We ran r2SCAN+rVV10 on VPt₂Ni₂ (#12) and found that its unit cell volume (Z = 2) is 127.5 Å³ and its volume per atom is 12.75 Å³.
When YGa₃O₆ (#61) is calculated with r2SCAN meta-GGA, the unit cell volume is 956.8 Å³ and the number of formula units Z is 8.
We ran r2SCAN meta-GGA on HfP₂ (#191) and found that its unit cell volume is 48.10 Å³ and its number of atoms in the cell is 3.
We ran DFT (PBEsol) on BaTiNb₂O₈ (#164) and found that its unit-cell volume is 200.6 Å³, its number of formula units Z is 1 and its volume per atom is 16.71 Å³.
When 2H-GaAs is calculated with r2SCAN meta-GGA, the unit cell volume is 91.00 Å³, the number of formula units Z is 2 and the volume per atom is 22.75 Å³.
We ran r2SCAN meta-GGA on Rb₂Be₂BrCl₅ (#8) and found that its cell volume is 561.3 Å³ and its number of formula units Z is 2.
We ran DFT (PBE) on ZnBeS₂ (#92) and found that its conventional cell volume (Z = 4) is 286.4 Å³.
We ran GAM on BaYAs (I4/mmm) and found that its unit cell volume is 401.7 Å³ and its number of formula units Z is 4.
We ran optB88-vdW on Nb3Ta4Mo (P4/mmm) and found that its unit cell volume is 142.7 Å³ and its number of formula units Z is 1.
When GeSn₂S₄Se₂ (#12) is calculated with PET-MAD-S 1.6+D3(BJ) (machine-learned potential), the conventional cell volume (18 atoms) is 413.7 Å³ and the volume per atom is 22.98 Å³.
When Ta₃Co (#63) is calculated with PET-OMat-S (machine-learned potential), the unit cell volume (16 atoms) is 260.8 Å³.
We ran HSE06 hybrid DFT on PdAl₁₅W₈O₄₈ (#5) and found that its unit-cell volume (144 atoms) is 1345 Å³.